Simulation summary

Within WC, CuCNS in P6₃mc is found to have a volume of the conventional unit cell of 132.9 Å³ and a number of formula units Z of 2.
Sn₈AuCu in C222 was studied in DFT (r2SCAN), where its volume of the conventional unit cell (20 atoms) equals 494.6 Å³.
Zn₉Co₃Sm₂ in Cmcm was studied in DFT (PBE), where its volume of the conventional unit cell equals 901.6 Å³ and its number of formula units Z equals 4.
zirconium(IV) chloride (ZrCl₄) in P2/c was studied in PET-OMAD-S+D3(BJ) (machine-learned potential), where its volume of the conventional unit cell (10 atoms) equals 256.1 Å³ and its volume per atom equals 25.61 Å³.
Within N12, Zn₂HgCdS₄ in Ama2 is found to have a volume of the conventional unit cell of 705.0 Å³ and a number of formula units Z of 4.
Within DFT (PBEsol), Sn₂NiCu₅ in Pmm2 is found to have a volume of the conventional unit cell of 108.4 Å³ and a number of formula units Z of 1.
In2SbAs in P-4m2 was studied in SevenNet-l3i5+D3(BJ) (machine-learned potential), where its volume of the conventional unit cell equals 253.8 Å³ and its number of atoms in the cell equals 8.
Within vdW-DF3-opt2, AlNbNi₂ in Fm-3m is found to have a volume of the conventional unit cell (Z = 4) of 211.4 Å³.
Na3MgP in P4/nmm was studied in r2SCAN+rVV10, where its volume of the conventional unit cell (Z = 2) equals 272.8 Å³.
InIr₂Ca₂ in Immm was studied in PET-OMAD-S (machine-learned potential), where its volume of the conventional unit cell (Z = 2) equals 215.8 Å³.
Within hybrid DFT (HSE06), Ga₂BaB₂O₇ in R32 is found to have a volume of the conventional unit cell (hexagonal axes, 36 atoms) of 564.0 Å³.
15R-SiC in R3m was studied in DFT (r2SCAN), where its volume of the conventional unit cell (hexagonal axes) equals 309.9 Å³, its number of atoms in the cell equals 30 and its volume per atom equals 10.33 Å³.
Within DFT (r2SCAN), GaRhV₂ in I4/mmm is found to have a volume of the conventional unit cell (16 atoms) of 214.5 Å³.
Within r2SCAN+U+rVV10, CuCr2O7·2H2O in P21/c is found to have a volume of the conventional unit cell of 679.7 Å³ and a number of formula units Z of 4.
Within DFT (PBEsol), GaYb in Pm-3m is found to have a volume of the conventional unit cell of 43.50 Å³ and a number of atoms in the cell of 2.
SnNiSrGe₂ in I4mm was studied in PET-OMat-S (machine-learned potential), where its volume of the conventional unit cell equals 214.1 Å³ and its number of atoms in the cell equals 10.
C₁₄H₈Se₂ in P2₁/c was studied in PET-OMAD-S+D3(BJ) (machine-learned potential), where its volume of the conventional unit cell (48 atoms) equals 522.9 Å³ and its volume per atom equals 10.89 Å³.
Co4Ni5Cu in Cm was studied in DFT (PBEsol), where its volume of the conventional unit cell equals 209.7 Å³ and its number of formula units Z equals 2.
Within AM05, elemental silicon (Si) in Cmmm is found to have a volume of the conventional unit cell (2 atoms) of 29.17 Å³ and a volume per atom of 14.58 Å³.
Within DFT-LDA, Pb2TeCl2 in C2/m is found to have a volume of the conventional unit cell (10 atoms) of 294.5 Å³.
AgDyTe₂ in P-42₁m was studied in DFT (r2SCAN), where its volume of the conventional unit cell (Z = 2) equals 241.7 Å³ and its volume per atom equals 30.22 Å³.
Within PET-OMat-S (machine-learned potential), MgAg2GeSe4 in I-42m is found to have a volume of the conventional unit cell (16 atoms) of 426.6 Å³ and a volume per atom of 26.66 Å³.
Within DFT (PBEsol), Lu2Zr2S7 in Fd-3m is found to have a volume of the conventional unit cell of 1963 Å³ and a number of atoms in the cell of 88.
Within SevenNet-l3i5 (machine-learned potential), Sr2HfTiO6 in P4mm is found to have a volume of the conventional unit cell (10 atoms) of 133.1 Å³.
TiPt3Li2 in Cmmm was studied in PET-OMAD-S (machine-learned potential), where its volume of the conventional unit cell equals 163.2 Å³, its number of formula units Z equals 2 and its volume per atom equals 13.60 Å³.
Within DFT (r2SCAN), PdZrB in C2 is found to have a volume of the conventional unit cell (108 atoms) of 1472 Å³ and a volume per atom of 13.63 Å³.
Within r2SCAN+D3(BJ), Pt₃V₂S₄Se₆ in P3m1 is found to have a volume of the conventional unit cell (Z = 1) of 300.2 Å³ and a volume per atom of 20.02 Å³.
trigonal tetrasodium uranyl tricarbonate was studied in DFT (r2SCAN), where its volume of the conventional unit cell (Z = 4) equals 962.2 Å³ and its volume per atom equals 12.66 Å³.
Within hybrid DFT (HSE06), Ga₃ScC₃ in P6₃/mmc is found to have a volume of the conventional unit cell of 168.7 Å³ and a number of formula units Z of 2.
Within DFT (PBEsol), Al₇Ru₅Y in Imm2 is found to have a volume of the conventional unit cell (26 atoms) of 400.9 Å³.
YCo3 in R-3m was studied in SevenNet-l3i5 (machine-learned potential), where its volume of the conventional unit cell (hexagonal axes, Z = 9) equals 523.1 Å³.
Within DFT (r2SCAN), strontium thorate (SrThO₃) in Pnma is found to have a volume of the conventional unit cell of 339.4 Å³, a number of atoms in the cell of 20 and a volume per atom of 16.97 Å³.